Computed values

Within Meep, on r2SCAN, Cu2HgSnS4 (space group I-42m) is found to have a wire-grid PER at 365 nm of 11.1 dB and a WGP transmittance at 365 nm of 78 %.
BiPr2Te (space group I41/amd) was studied in Meep, on r2SCAN, where its wire-grid PER at 365 nm equals 23.4 dB and its WGP transmittance at 365 nm equals 67 %.
Rh2CoBiO5 (space group Cmcm) was studied in Meep, on r2SCAN+U, where its wire-grid PER at 365 nm equals 16.3 dB and its WGP transmittance at 365 nm equals 70 %.
Pd7Se4 (space group P21212) was studied in Meep, on r2SCAN, where its wire-grid PER at 365 nm equals 21.8 dB and its WGP transmittance at 365 nm equals 65 %.
MnRb3H5 (space group I4/mcm) was studied in Meep, on r2SCAN with the gap of HSE06, where its wire-grid PER at 365 nm equals 0.0 dB and its WGP transmittance at 365 nm equals 96 %.
Within Meep, on r2SCAN, HoPrTe2 (space group R3m) is found to have a wire-grid PER at 365 nm of 15.7 dB and a WGP transmittance at 365 nm of 73 %.
Within Meep, on r2SCAN, Mo3TiN4 (space group Fmm2) (gap: HSE06, wavelength: 365, period: 100, width: 27, height: 150) is found to have a wire-grid PER at 365 nm of 54.2 dB and a WGP transmittance at 365 nm of 66 %.